Computed values

| Compound | Symmetry | Theory | Remark | Result |
|---|---|---|---|---|
| Cl6 Cr1 Li3 | #148 | r2SCAN+U | - | electron effective mass in the ab plane 7.3 m0; electron m* (∥ c) 12 m0 |
| orthorhombic tungsten diphosphide (010)/orthorhombic zirconium(IV) nitride (101) contact | - | r2SCAN+rVV10 with HSE06 band edges | this method failed a lab check: a barrier's change between two metals on one substrate | n-type Schottky barrier height 0.97 eV; p-type Schottky barrier height 0.98 eV |
| Ba2PdGaAl6 | R-3m | r²SCAN | - | real relative permittivity (n² − k²) at 633 nm 7.5; imaginary relative permittivity (2nk) at 633 nm 27 |
| Os1 Pt7 S8 Sn8 | #1 | r²SCAN | - | bulk modulus 123 GPa |